Calculated properties

Task: estimate the r2SCAN result for tetragonal Ge1 P4 Sn1 Zn2 (space group I-4, No. 82).
Answer: stiffness matrix element C16 -0.5 GPa

Task: estimate the r2SCAN result for rhombohedral Ag1 Cr8 Mn3 S16 (space group R3m, No. 160).
Answer: stiffness matrix element C11 133 GPa, stiffness matrix element C12 70.4 GPa, stiffness matrix element C13 67.5 GPa, stiffness matrix element C33 134 GPa, stiffness matrix element C44 26.9 GPa and stiffness matrix element C14 -4.5 GPa

Q: What does r2SCAN give for tetragonal Mo1 Nb1 Ta2 (space group P4/mmm, No. 123)?
A: The stiffness matrix element C11 is 307 GPa, the stiffness matrix element C12 is 168 GPa, the stiffness matrix element C13 is 159 GPa, the stiffness matrix element C33 is 291 GPa, the stiffness matrix element C44 is 37.3 GPa and the stiffness matrix element C66 is 30.6 GPa.

Q: What does r2SCAN give for orthorhombic In3 La3 Zn2 (space group Cmcm, No. 63)?
A: The stiffness matrix element C11 is 102 GPa, the stiffness matrix element C12 is 34.4 GPa, the stiffness matrix element C13 is 32.7 GPa, the stiffness matrix element C22 is 95.4 GPa, the stiffness matrix element C23 is 24.2 GPa and the stiffness matrix element C33 is 109 GPa.